Within PBEsol, the manganese titanium fluoride MnTiF₆ (space group Fm3̄m, #225) (ε_[111] = -2%, uniaxial) is found to have a calculated band gap of 1.09 eV.

Within r2SCAN+rVV10, Cs3NaNp2Se6 (space group C2/m) is found to have a largest spin moment within a sphere of 3.06 μB.